Sr2GaGe [Amm2]
functional: GGA-PBEsol
conventional cell volume: 231.6 Å³
number of atoms in the cell: 8